Calculated properties

Q: What does PET-OMAD, anharmonic (SCPH), at 300 K (on a structure that the potential relaxed and DFT didn't) give for Cd4NaP3 (P4/mmm, No. 123) (temperature: 300)?
A: The vibrational entropy at 300 K by SCPH in a learned potential is 328.0 J/(mol K).